DFT results

1. MnAu (P4/mmm): r2SCAN energy above hull 0.0 meV/atom, cohesive energy 3.67 eV/atom, states at Fermi level 0.34 per eV per atom, unenhanced Sommerfeld coefficient 1.62 mJ/(mol K²), density 12.72 g/cm³, formation energy with spin-orbit coupling -0.362 eV/atom
2. Ni2Pd8Ag (C2/m): r2SCAN energy above hull 23 meV/atom, cohesive energy 4.10 eV/atom, states at Fermi level 0.69 per eV per atom, unenhanced Sommerfeld coefficient 18.0 mJ/(mol K²), density 11.18 g/cm³